{"compound": "Sr2Pb3O8", "space_group": "C2/m, no. 12", "method": "DFT (r2SCAN)", "mean electron effective mass [electron masses]": 0.39}
{"compound": "LaSc(BO3)2", "space_group": "R-3", "system": "holes", "method": "r²SCAN + spin-orbit coupling", "Seebeck coefficient at 900 K (doping 1e+18 per cm³) [μV/K]": 856, "Seebeck coefficient at 900 K (doping 1e+19 per cm³) [μV/K]": 658, "Seebeck coefficient at 900 K (doping 1e+20 per cm³) [μV/K]": 460, "Seebeck coefficient at 900 K (doping 1e+21 per cm³) [μV/K]": 262}
{"compound": "Sb4SiTe7", "space_group": "P-3m1", "method": "r²SCAN + spin-orbit coupling", "remark": "The undoped crystal's own electrons and holes change the coefficient by 10 μV/K or more up to 10¹⁸ per cm³ at 300 K, up to 10¹⁹ at 600 K and up to 10²⁰ at 900 K, and the second set's often at heavier doping and lower temperature too. Those values hang on the gap, and on giving electrons and holes the same relaxation time. r2SCAN usually makes a gap too narrow. HSE06 gives these bands a gap of 0.08 eV", "undoped conductivity over relaxation time (300 K) [×10¹⁸ per Ω m s]": 0.50, "undoped conductivity over relaxation time (600 K) [×10¹⁸ per Ω m s]": 2.2}
{"compound": "ScZrCo2Si2(10-1) slab", "space_group": "P21/m, no. 11", "method": "RPBE", "adsorption energy of N by RPBE [eV]": -1.30}
{"compound": "P63/mmc Zr2InN(0001) on R-3m BaSiF6(11-20)", "method": "r²SCAN+rVV10", "shortest distance across [Å]": 2.30, "interface dipole [eV]": 1.56}
{"compound": "arsenopyrite FeAsS", "system": "P at the S position, at the allowed chemical potentials that minimize its formation energy", "method": "r²SCAN with HSE06 band edges", "formation energy with Fermi level at valence band top (charge 0) [eV]": 0.44, "formation energy with Fermi level at valence band top (charge -1) [eV]": 0.99}
{"compound": "LiZnPO4", "space_group": "I-4, no. 82", "method": "MGGAC", "hole mass (harmonic mean over directions) [m_e]": 2.852}
{"compound": "InAlGaBP4", "space_group": "Pm, no. 6", "method": "SevenNet-l3i5 (machine-learned potential)", "shear modulus (Hill average) [GPa]": 32.56, "Young's modulus (Hill average) [GPa]": 83.39, "energy of mixing from InAl2BP4 and InGa2BP4 in the Amm2 structure [meV/atom]": -0.033, "Poisson's ratio (Hill average)": 0.281, "Vickers hardness (empirical estimate) [GPa]": 4.917, "longitudinal speed of sound in a polycrystal [km/s]": 5.371}
{"compound": "CdGe(PO4)2", "space_group": "C2/m, no. 12", "method": "r²SCAN shifted to the HSE06 gap", "refractive index at 589 nm (along b)": 1.70, "refractive index at 589 nm (at 25° from a)": 1.72, "refractive index at 589 nm (at 25° from c)": 1.75}
{"compound": "Y2NiRhAl", "space_group": "Imm2, no. 44", "method": "DFT (r2SCAN)", "remark": "metallic, and in good metals electrons carry most of the heat", "bulk over shear modulus": 3.07, "longitudinal sound speed [km/s]": 4.89, "transverse sound speed [km/s]": 2.33, "mean sound speed [km/s]": 2.62, "Debye temperature [K]": 290, "minimum lattice thermal conductivity [W/(m K)]": 0.74}
{"compound": "Na2InUBr8", "space_group": "P2/m, no. 10", "method": "r²SCAN+U", "mean electron effective mass [electron masses]": 0.67}
{"compound": "ScIn4Cl7", "space_group": "C2/m, no. 12", "method": "hybrid DFT (HSE06)", "theoretical band gap [eV]": 2.5}